Computed values

TaPtAl (space group F-43m) by r2SCAN => unit cell volume 219.8 Å³, number of atoms in the cell 12
Mn2Ni2Au (space group P4/mbm) by SevenNet-l3i5 (machine-learned potential) (remark: doubtful: it relaxed to a cell whose proportions differ from the given one's by over 8%) => unit cell volume (10 atoms) 135.9 Å³
Rb2CuAuIBr5 (space group Fmm2) by r2SCAN => unit cell volume 1320 Å³, number of formula units Z 4
Zr2CI2 (space group P-3m1) by r²SCAN+rVV10 => unit cell volume 114.6 Å³, number of atoms in the cell 5
CaCo2P2 (space group I4/mmm) by PET-OMat-S (machine-learned potential) => unit cell volume (10 atoms) 141.7 Å³
C2Si3O10 (space group C2) by MACE-MPA-0 (machine-learned potential) => unit cell volume 469.3 Å³, number of atoms in the cell 30, volume per atom 15.64 Å³
VCo3S4 (space group P-43m) by r2SCAN => unit cell volume 132.6 Å³, number of atoms in the cell 8
Ca2Al7 (space group C2/m) by r2SCAN => unit cell volume (18 atoms) 364.5 Å³
YSbV2O8 (space group I-4m2) by r2SCAN => unit cell volume (Z = 2) 321.8 Å³
Mo3Rh2Pt (space group P-6m2) by vdW-DF3-opt2 => unit cell volume (6 atoms) 88.54 Å³, volume per atom 14.76 Å³
Sr2AgGaI (space group R3m) by PBEsol => unit cell volume (hexagonal axes, Z = 3) 463.8 Å³
Ta3VS10 (space group Pm) by r²SCAN+D3(BJ) => unit cell volume 376.4 Å³, number of formula units Z 1